{"compound": "cubic Ba-Pt-Fe-Zn compound Ba2PtFeZn6", "space_group": "#225", "method": "r2SCAN meta-GGA", "unit cell volume (Z = 4) [Å³]": 890.2, "volume per atom [Å³]": 22.26}
{"compound": "orthorhombic GeIrNiSi", "space_group": "#26", "method": "GGA-PBEsol", "unit cell volume [Å³]": 109.2, "number of atoms in the cell": 8}
{"compound": "Ta3N5", "space_group": "Cmcm", "method": "HSE06 hybrid DFT", "unit cell volume (Z = 4) [Å³]": 407.0, "volume per atom [Å³]": 12.72}
{"compound": "In26CN27", "space_group": "F-43m", "method": "r²SCANh", "unit cell volume [Å³]": 3240, "number of formula units Z": 4}
{"compound": "orthorhombic In4STe3", "space_group": "#42", "method": "HSE06 hybrid DFT", "unit cell volume (32 atoms) [Å³]": 1014, "volume per atom [Å³]": 31.70}
{"compound": "β-MnO2", "space_group": "P42/mnm", "method": "r²SCANh", "unit cell volume [Å³]": 54.48, "number of formula units Z": 2}
{"compound": "tetragonal Au-In-Sn compound AuIn2Sn2", "space_group": "#139", "method": "GGA-PBEsol", "unit cell volume [Å³]": 239.8, "number of formula units Z": 2}
{"compound": "hexagonal K-Ni-In compound KNi2In9", "space_group": "#191", "method": "GGA-PBEsol", "unit cell volume (12 atoms) [Å³]": 282.0}
{"compound": "tetragonal Nb-Ir-Cu compound Nb2IrCu", "space_group": "#123", "method": "WC", "unit cell volume (4 atoms) [Å³]": 60.90}
{"compound": "AlBP2", "space_group": "Cm", "method": "PET-OMAD-S (machine-learned potential)", "unit cell volume [Å³]": 250.5, "number of formula units Z": 4}
{"compound": "cubic aluminum antimonide", "space_group": "#205", "method": "MACE-MPA-0 (machine-learned potential)", "unit cell volume [Å³]": 444.5, "number of formula units Z": 8}
{"compound": "hexagonal Y-Cd compound YCd2", "space_group": "#191", "method": "r2SCAN meta-GGA", "unit cell volume [Å³]": 72.96, "number of formula units Z": 1}
{"compound": "tetragonal thorium bismuth antimonide (Th2BiSb3)", "space_group": "#115", "method": "r²SCAN+rVV10", "unit cell volume [Å³]": 180.5, "number of formula units Z": 1, "volume per atom [Å³]": 30.09}
{"compound": "Ni2GeSb", "space_group": "P-6m2", "method": "TM", "unit cell volume [Å³]": 60.36, "number of formula units Z": 1}
{"compound": "Sn4Ge3Pb2Si", "space_group": "R3m", "method": "PET-OMAD-S (machine-learned potential)", "unit cell volume (hexagonal axes) [Å³]": 917.7, "number of atoms in the cell": 30}
{"compound": "tetragonal Cu-Al compound Cu4Al", "space_group": "#87", "method": "r2SCAN meta-GGA", "unit cell volume [Å³]": 119.4, "number of atoms in the cell": 10}
{"compound": "orthorhombic bismuth ruthenium titanium oxide (Bi2RuTiO6)", "space_group": "#25", "method": "PET-OMat-S (machine-learned potential)", "unit cell volume (Z = 1) [Å³]": 131.8}
{"compound": "TiNbGaC", "space_group": "P63mc", "method": "r2SCAN meta-GGA", "unit cell volume (8 atoms) [Å³]": 111.7}
{"compound": "tetragonal Hf-Ti-Mo-Cu compound HfTiMoCu", "space_group": "#99", "method": "r2SCAN meta-GGA", "unit cell volume [Å³]": 65.28, "number of atoms in the cell": 4}
{"compound": "rhombohedral Mg-Y-Cu-Ag compound MgYCu3Ag", "space_group": "#160", "method": "HSE06 hybrid DFT", "unit cell volume (hexagonal axes) [Å³]": 307.2, "number of formula units Z": 3}
{"compound": "Mg2InC", "space_group": "P4/mmm", "method": "r2SCAN meta-GGA", "unit cell volume [Å³]": 161.0, "number of formula units Z": 2, "volume per atom [Å³]": 20.13}
{"compound": "orthorhombic Hg3MgSTe3", "space_group": "#38", "method": "PET-MAD-S 1.6 (machine-learned potential)", "unit cell volume [Å³]": 521.2, "number of formula units Z": 2, "volume per atom [Å³]": 32.58}
{"compound": "zinc-blende cadmium telluride", "method": "rMS-RPBEl", "unit cell volume [Å³]": 286.4, "number of formula units Z": 4, "volume per atom [Å³]": 35.80}
{"compound": "LaScAg2Cd2As4", "space_group": "P3m1", "method": "r2SCAN meta-GGA", "unit cell volume [Å³]": 454.2, "number of formula units Z": 2}
{"compound": "triclinic AsBi2PSn2Zn2", "space_group": "#1", "method": "PET-MAD-S 1.6 (machine-learned potential)", "unit cell volume (8 atoms) [Å³]": 230.0, "volume per atom [Å³]": 28.75}
{"compound": "Ta2Co3Al3", "space_group": "P4mm", "method": "r2SCAN meta-GGA", "unit cell volume (Z = 1) [Å³]": 108.8}
{"compound": "tetragonal Cl4N2Re", "space_group": "#87", "method": "r²SCAN+rVV10", "unit cell volume [Å³]": 294.8, "number of formula units Z": 2}
{"compound": "trigonal Ba-Sr-Ir-Zn compound BaSrIrZn6", "space_group": "#156", "method": "GGA-PBEsol", "unit cell volume (Z = 1) [Å³]": 178.6, "volume per atom [Å³]": 19.84}
{"compound": "cubic Er-Ru-Ir compound Er2RuIr", "space_group": "#225", "method": "r2SCAN meta-GGA", "unit cell volume (Z = 4) [Å³]": 301.6, "volume per atom [Å³]": 18.85}
{"compound": "B5N4As", "space_group": "Imm2", "method": "N12", "remark": "doubtful: it relaxed to a cell whose proportions differ from the given one's by over 8%", "unit cell volume (20 atoms) [Å³]": 138.3, "volume per atom [Å³]": 6.913}
{"compound": "perovskite IrO3Sr", "space_group": "#62", "method": "GGA-PBEsol", "unit cell volume (20 atoms) [Å³]": 242.0}
{"compound": "monoclinic CuPS4Ti3", "space_group": "#10", "method": "r2SCAN meta-GGA", "unit cell volume (Z = 2) [Å³]": 300.1}